Simulation summary

Within r2SCAN with the coupling to phonons, Dy6ErS8 (Fm-3m, #225) is found to have a Sommerfeld coefficient γ in r2SCAN of 14.85 mJ/(mol K²). Ho3Tm2S6 (C2/m, #12) was studied in r2SCAN with the coupling to phonons, where its Sommerfeld coefficient γ in r2SCAN equals 12.31 mJ/(mol K²). Ti5TaN6 (C2/m, #12) was studied in r2SCAN with the coupling to phonons, where its Sommerfeld coefficient γ in r2SCAN equals 23.61 mJ/(mol K²). Within r2SCAN with the coupling to phonons, CaAgAs2 (Pnma, #62) is found to have a Sommerfeld coefficient γ in r2SCAN of 7.83 mJ/(mol K²). Within r2SCAN with the coupling to phonons, TaNb4C4N (C2/m, #12) is found to have a Sommerfeld coefficient γ in r2SCAN of 17.52 mJ/(mol K²). PdSbAs (P213, #198) was studied in r2SCAN with the coupling to phonons, where its Sommerfeld coefficient γ in r2SCAN equals 2.31 mJ/(mol K²).